DFT results

DFT-r2SCAN predicts that Y3Ni2IrIn3 [P-62m] has an imaginary part of the interband dielectric function at 3 eV of 11 and an imaginary part of the interband dielectric function at 5 eV of 7.1. DFT-r2SCAN gives LaNiCu [P-6m2] an imaginary part of the interband dielectric function at 3 eV of 12 and an imaginary part of the interband dielectric function at 5 eV of 4.5. DFT-r2SCAN gives Ca5MgIn4 [P4/mmm] an imaginary part of the interband dielectric function at 0.5 eV of 52, an imaginary part of the interband dielectric function at 0.75 eV of 25, an imaginary part of the interband dielectric function at 1 eV of 17, an imaginary part of the interband dielectric function at 1.25 eV of 17, an imaginary part of the interband dielectric function at 1.5 eV of 16 and an imaginary part of the interband dielectric function at 2 eV of 12. DFT-r2SCAN gives BaSrPd3P3 [Immm] an imaginary part of the interband dielectric function at 3 eV of 8.6 and an imaginary part of the interband dielectric function at 5 eV of 6.2. DFT-r2SCAN predicts that Ir2AuB2 [I4/mmm] has an imaginary part of the interband dielectric function at 0.5 eV of 21, an imaginary part of the interband dielectric function at 0.75 eV of 16, an imaginary part of the interband dielectric function at 1 eV of 20, an imaginary part of the interband dielectric function at 1.25 eV of 26, an imaginary part of the interband dielectric function at 1.5 eV of 30 and an imaginary part of the interband dielectric function at 2 eV of 28. DFT-r2SCAN predicts that Sc6GaAs2 [P-62m] has an imaginary part of the interband dielectric function at 3 eV of 9.2 and an imaginary part of the interband dielectric function at 5 eV of 8.2. DFT-r2SCAN predicts that Fe5Ni2 [I4/mmm] has an imaginary part of the interband dielectric function at 3 eV of 15 and an imaginary part of the interband dielectric function at 5 eV of 6.1. DFT-r2SCAN predicts that PrNi2Si2 [I4/mmm] has an imaginary part of the interband dielectric function at 3 eV of 10 and an imaginary part of the interband dielectric function at 5 eV of 9.3.